{"compound": "CrNb2O6", "space_group": "P42/mnm", "method": "r²SCAN+U", "computed minimum direct band gap [eV]": 0.25}